Calculated properties

Ta4Te (P4/nmm) was studied in PBE, where its unit-cell volume (10 atoms) equals 208.7 Å³.